Calculated properties

Compound & Space group & System & Functional & Average fractional linewidth Γ/ω at room temperature from the HSE06 phonon BTE with a fictitious mass for one atomic species [%] & off-diagonal share of the phonon thermal conductivity at room temperature in an HSE06 BTE calculation with the mass of one atomic species changed [%] & 4ph share of the total scattering rate of heat-carrying phonons at room temperature (HSE06 phonon BTE, mass substitution on one element) [%] & Phonon mean free path at 50% cumulative lattice thermal conductivity at room temperature (BTE, HSE06, one element's mass changed) [nm] \\
\hline
orthorhombic AuLa$_{4}$Te$_{3}$ & No. 65 & temperature: 300, mass of: Te, mass: 24.3 & Boltzmann equation in the hybrid HSE06, with Te's mass set to 24.3 & 0.69 & 1.23 & 34.3 & 63.1 \\